First-principles data

* InCuBaP₂ [C2/m]: r²SCAN electron effective mass 0.31 mₑ
* C₃H₈ClNO₂ [P2₁/c]: r²SCAN+rVV10 electron effective mass 4.90 mₑ